Computed values

Q: What does r²SCAN+U give for rhombohedral V2ZrCeO6 in No. 146?
A: The unit cell volume (hexagonal axes, 30 atoms) is 366.6 Å³.

Task: estimate the r2SCAN result for triclinic NiBe8Zn7S16 in No. 1.
Answer: unit cell volume 540.5 Å³, number of atoms in the cell 32 and volume per atom 16.89 Å³

Q: What does BLYP give for orthorhombic RbSe in No. 71?
A: The unit cell volume (8 atoms) is 359.3 Å³.

Task: estimate the PBEsol result for trigonal Ti2CuAg in No. 156.
Answer: unit cell volume (4 atoms) 62.11 Å³